Calculated properties

AuZr2S4 (No. 227) | r2SCAN | imaginary dielectric function ε_2 (interband only) at 0.5 eV 3.4 | imaginary dielectric function ε_2 (interband only) at 0.75 eV 1.9 | imaginary dielectric function ε_2 (interband only) at 1 eV 1.7 | imaginary dielectric function ε_2 (interband only) at 1.25 eV 2.6 | imaginary dielectric function ε_2 (interband only) at 1.5 eV 3.3 | imaginary dielectric function ε_2 (interband only) at 2 eV 8.3
TaNbC2(101) (No. 141), 11.9 Å thick | r2SCAN+SOC | density of states within about 0.2 eV of the Fermi energy 0.300 states/eV per atom